First-principles data

formula; symmetry; system; method; result
LaMnRh2Y; Pmmm; (1+1) SL; DFT-PBEsol; volume 20.2 Å³ per atom
Nb2Ni2Pt; P4/mbm; -; DFT-r2SCAN; "interband ε2 (3 eV) 29; interband ε2 (5 eV) 11"